Q: What does r2SCAN meta-GGA give for the 237Np Mössbauer spectrum of Tl2PbNpI8 (P2/m)?
A: The isomer shift (IS) at the Np site relative to NpAl2 is 3 mm/s.

Q: What does r2SCAN meta-GGA give for Y2CoIrGa (Imm2) (remark: metallic, and in good metals electrons carry most of the heat)?
A: The Pugh's ductility index (B/G) is 2.63, the vl is 4.41 km s⁻¹, the sound velocity vT (shear mode) is 2.21 km s⁻¹, the Debye sound velocity vD is 2.48 km s⁻¹, the TD is 275 K and the minimum lattice contribution to the thermal conductivity is 0.68 W/mK.

Q: What does HSE06 hybrid DFT give for SrRhZn (P-6m2)?
A: The Debye temperature from elastic constants is 230.6 K.

Q: What does r2SCAN+rVV10 give for CdBeTe2 (I-42d)?
A: The highest lattice vibrational frequency is 457 cm⁻¹, the average phonon frequency is 185 cm⁻¹, the Debye temp. (from avg. phonon frequency) is 355 K, the largest phonon band gap is 225 cm⁻¹, the vibrational zero-point energy is 34.4 meV/atom and the cv at 298 K is 0.241 J/(g K).

Q: What does r2SCAN with spin–orbit coupling give for ordered Mg0.25Hg0.75Cl2 (R-3m)?
A: The spin-orbit-induced spin splitting in the valence band is 0.00 meV, the linear spin-splitting coefficient for holes is 0.00 eV Å, the conduction-band spin splitting is 0.00 meV and the spin-splitting strength α in the conduction band is 0.00 eV Å.

Task: estimate the r2SCAN meta-GGA result for calcium zinc oxysulfide (Cmc2_1) (remark: signs depend on the cell's orientation).
Answer: linear EO (Pockels) coefficient r33 -1.57 pm/V, linear EO (Pockels) coefficient r23 -0.63 pm/V, linear EO (Pockels) coefficient r51 0.61 pm/V, linear EO (Pockels) coefficient r13 0.60 pm/V and linear EO (Pockels) coefficient r42 -0.32 pm/V

Q: What does r2SCAN+rVV10 with HSE06 band edges give for Li on Ca's site in Ca3AsCl3 (Pm-3m) (in the growth that favours it most) (remark: further charges may be stable)?
A: The defect formation energy E^f for a mid-gap Fermi level is 0.55 eV.

Q: What does r2SCAN meta-GGA give for Ni3Rh8 (C2/m)?
A: The B0 is 248 GPa.